[r2SCAN+rVV10] K2Ca3Br8 in C2/m: density of states effective mass for electrons = 0.42 mₑ, effective density of states at the conduction band edge at 300 K = 6.8e+18 cm⁻³, energy separation to the next conduction band = 0.32 eV, hole effective mass = 7.9 mₑ, valence-band density-of-states effective mass = 9.5 mₑ, effective DOS Nv (T = 300 K) = 7.4e+20 cm⁻³